compound  symmetry  system  theory  remark  result
IrSr₄O₆  R3̄c, #167  As at the O position (AsO), 1 out of 24  PBE0  -  net spin magnetization integrated over the cell 3 Bohr magnetons; largest single-site spin moment (m_max) 0.567 Bohr magnetons
Ga₅Mn  I4/mcm, #140  Ge at the Ga position (GeGa) (9-fold site), 1 out of 20  r2SCAN+rVV10  doubtful  net spin magnetization integrated over the cell 9.912 Bohr magnetons
Ba3MnNb2O9  P-3m1  neutral O vacancy (next to 1 Mn and 1 Nb), 30-atom cell  r2SCAN+rVV10  -  net spin magnetization integrated over the cell 8 Bohr magnetons; largest single-site spin moment (m_max) 4.272 Bohr magnetons
open-framework Si (Si24)  -  Nb on a lattice site (NbSi) (site 2 of 3), 1 out of 36  DFT (r2SCAN)  -  net spin magnetization integrated over the cell 1 Bohr magnetons; largest single-site spin moment (m_max) 0.625 Bohr magnetons